According to r2SCAN, monoclinic GeRuTe (P2_1/c, No. 14) has a calculated smallest direct gap of 0.63 eV and a calculated E_g (with SOC) of 0.40 eV.
According to HSE06, monoclinic TiCuRbSeS2 (P2_1/m, No. 11) has a calculated smallest direct gap of 1.10 eV and a calculated E_g (with SOC) of 1.01 eV.